- C10H8CdN6S2 (Cmce): r2SCAN+rVV10 nearest-neighbour C–H distance 1.08 Å, nearest-neighbour C–N distance 1.19 Å, nearest-neighbour C–S distance 1.61 Å, nearest-neighbour Cd–N distance 2.24 Å
- NaLiIn2I4 (P2/m): r2SCAN+rVV10 nearest-neighbour Li–I distance 3.08 Å, nearest-neighbour Na–I distance 3.16 Å, nearest-neighbour In–I distance 3.42 Å
- Ag2ZnF4 (Pbam): r2SCAN meta-GGA nearest-neighbour Zn–F distance 1.98 Å, nearest-neighbour Ag–F distance 2.37 Å
- Pd3(AsO4)2 (P-1): r2SCAN meta-GGA nearest-neighbour As–O distance 1.67 Å, nearest-neighbour Pd–O distance 1.99 Å
- KNa2NpO4 (Fmmm): r2SCAN+U nearest-neighbour Np–O distance 1.97 Å, nearest-neighbour Na–O distance 2.38 Å, nearest-neighbour K–O distance 2.58 Å
- ordered Rb0.5Na0.5Tl2 (P6/mmm): r2SCAN meta-GGA smallest thallium–thallium separation d_min 3.04 Å, nearest-neighbour Na–Tl distance 3.47 Å, nearest-neighbour Rb–Tl distance 4.02 Å
- La2NbO5 (I4/m): r2SCAN meta-GGA nearest-neighbour Nb–O distance 1.93 Å, nearest-neighbour La–O distance 2.42 Å
- Rb3TlPu2O9 (P-3m1): r2SCAN+U nearest-neighbour Pu–O distance 1.93 Å, nearest-neighbour Tl–O distance 2.55 Å, nearest-neighbour Rb–O distance 3.04 Å
- RuMo2Se4 (P-1): r2SCAN meta-GGA nearest-neighbour Ru–Se distance 2.47 Å, nearest-neighbour Mo–Se distance 2.51 Å
- Na2CrTi2S6 (C2/m): r2SCAN meta-GGA nearest-neighbour Cr–S distance 2.42 Å, nearest-neighbour Ti–S distance 2.43 Å, nearest-neighbour Na–S distance 2.82 Å
- Y2SnS (R-3m): r2SCAN meta-GGA nearest-neighbour Y–S distance 2.88 Å, nearest-neighbour Y–Sn distance 3.02 Å
- Ti3Cu2Zn3 (Immm): r2SCAN meta-GGA nearest-neighbour Cu–Zn distance 2.52 Å, nearest-neighbour Ti–Cu distance 2.60 Å, nearest-neighbour Ti–Zn distance 2.76 Å, smallest titanium–titanium separation d_min 2.80 Å
- KBaHg6 (P-6m2): r2SCAN meta-GGA smallest mercury–mercury separation d_min 3.22 Å, nearest-neighbour K–Hg distance 3.50 Å, nearest-neighbour Ba–Hg distance 3.52 Å
- Sr2Pt4GeSi3 (P-4m2): r2SCAN meta-GGA nearest-neighbour Pt–Si distance 2.47 Å, nearest-neighbour Pt–Ge distance 2.51 Å, nearest-neighbour Sr–Ge distance 3.26 Å
- TiRh2Cd (P4/mmm): r2SCAN meta-GGA nearest-neighbour Ti–Rh distance 2.62 Å, nearest-neighbour Rh–Cd distance 2.82 Å
- HfZrCSe (P-3m1): r2SCAN meta-GGA nearest-neighbour Hf–C distance 2.32 Å, nearest-neighbour Zr–C distance 2.33 Å, nearest-neighbour Hf–Se distance 2.76 Å